First-principles data

hybrid DFT (HSE06) gives LaCoO3 (space group P-1) a unit cell volume (Z = 2) of 113.2 Å³.
r2SCAN+U gives Ca₄NiO₅ (space group Pmn2₁, No. 31) a conventional cell volume (40 atoms) of 511.2 Å³ and a volume per atom of 12.78 Å³.